Simulation summary

## (11-20)-oriented MgCd3ZnTe5 surface in R3m, 4.5 Å film
DFT (PBEsol) results
E_surf: 0.25 J/m²

## (111)-oriented Ag2AuGe surface in Pmm2
DFT (r2SCAN) results
E_surf: 0.69 J/m²